Simulation summary

r²SCAN+U run on MnBeF₆ (space group Imm2, orthorhombic) (remark: the crystal is unstable) finished: reaction energy for F₂ evolution = 1.90 eV per molecule